Calculated properties

r2SCAN run on KNaLiAu3P2 (space group R3m) finished: unit cell volume (hexagonal axes) = 543.1 Å³, number of atoms in the cell = 24
r2SCAN run on Sc2Be3P4 (space group P6_3mc) finished: cell volume V (18 atoms) = 280.8 Å³
rev-vdW-DF2 run on TaS2 (space group R-3m) finished: unit cell volume (hexagonal axes) = 176.2 Å³, number of formula units Z = 3
r2SCAN run on Na3Cr2MoO6 (space group C2/m) finished: conventional cell volume (24 atoms) = 252.7 Å³
r2SCAN run on Y2FeC4 (space group Ibam) finished: volume of the conventional unit cell (28 atoms) = 360.6 Å³, volume per atom = 12.88 Å³
r2SCAN run on PbBr2 (space group P321) finished: unit cell volume = 274.9 Å³, number of atoms in the cell = 9
r2SCAN run on CsCa2BiO5 (space group Immm) finished: unit cell volume = 290.1 Å³, number of atoms in the cell = 18
PBE+D3(BJ) run on ReSSe (space group P-3m1) finished: cell volume V (Z = 2) = 107.0 Å³
HSEsol run on SrPdCl4 (space group I4/mcm) finished: cell volume = 591.7 Å³, number of formula units Z = 4
HSE06 run on CrTiWN3 (space group P3m1) finished: cell volume V (Z = 1) = 54.98 Å³
PBE run on Mg3SbAsP4 (space group P-43m) finished: conventional cell volume = 220.4 Å³, number of formula units Z = 1
MACE-MPA-0 (machine-learned potential) run on Cs3RbMg4Bi4 (space group I4mm) finished: unit-cell volume = 937.8 Å³, number of atoms in the cell = 24, volume per atom = 39.08 Å³
rev-vdW-DF2 run on trirutile CoSb2O6 finished: volume of the unit cell (18 atoms) = 207.9 Å³, volume per atom = 11.55 Å³
r2SCAN run on Pd2Sn (space group Pnma) finished: cell volume (Z = 4) = 201.7 Å³
r2SCAN+rVV10 run on NbMoTe4 (space group Cm) finished: unit cell volume = 312.9 Å³, number of formula units Z = 2
PET-OMAD-S+D3(BJ) (machine-learned potential) run on CdMgCl4 (space group C2/m) finished: unit-cell volume = 266.3 Å³, number of formula units Z = 2, volume per atom = 22.20 Å³